When Na$_{2}$MgPbSe$_{4}$ (space group I-4, tetragonal) (at 1 GPa) is calculated with HSE, the lowest ω$_{opt}$(Γ) (< 0 if imaginary) is 53.74 cm^-1.

When CaZnP (space group C2/m, monoclinic) (+1% uniaxial strain along [010]) is calculated with HSE12s, the computed minimum vertical band gap is 1.223 eV, the E$_{strained}$ − E$_{unstrained}$ is 0.565 meV/atom and the σ$_{uniaxial}$ (tensile > 0) is 0.815 GPa.

When PuPd$_{2}$Si$_{2}$ (space group I4/mmm, tetragonal) is calculated with r²SCAN, the imaginary part of the interband dielectric function at 3 eV is 7.9 and the imaginary part of the interband dielectric function at 5 eV is 8.0.

We ran r²SCAN on Ni3RhGa4 (space group I4/mmm) and found that its V$_{zz}$ at the Rh nucleus is 2.02 ×10²¹ V/m², its Rh-site field-gradient asymmetry parameter is 0.00, its V$_{zz}$ at the Ga nucleus is 2.86 ×10²¹ V/m², its Ga-site field-gradient asymmetry parameter is 0.08, its size of the Ga NMR quadrupolar coupling C$_{Q}$ is 11.8 MHz and its highest Ga NQR frequency is 5.92 MHz.

We ran r²SCAN on Zr$_{2}$Al (space group I4/mcm, tetragonal) and found that its ρ$_{calc}$ is 5.51 g/cm^3, its E$_{compound}$ − E$_{competing}$ phases is 47 meV/atom, its cohesive energy of the solid is 5.35 eV atom⁻¹ and its N(E$_{F}$) is 0.94 per eV per atom. As measured, Zr2Al (phase not stated) has a density of 5.654 g/cm³ (X-ray density).

When C6H4BF3O2 (space group P-1) is calculated with r2SCAN+rVV10, the energy separation between the two highest valence bands is 0.00 eV.

We ran r2SCAN with HSE06 band edges on Ni on Zn's site in Zn3SeS2 (space group Cc) (site 4a at 0.02 0.41 0.01) and found that its number of unpaired spins in charge state +1 is 3, its number of unpaired spins in charge state 0 is 2 and its number of unpaired spins in charge state -1 is 1.

When WMoSiGe$_{3}$ (space group Cm, monoclinic) is calculated with GGA-PBEsol, the resistivity ρ at 300 K is 26.7 μΩ-cm.